r²SCAN predicts that tetragonal Gd2CuO4 in I4/mmm has a unit cell volume of 178.5 Å³ and a number of atoms in the cell of 14.

r²SCAN+D3(BJ) gives monoclinic TiNbSe2Te2 in C2/m a unit cell volume (Z = 4) of 594.9 Å³.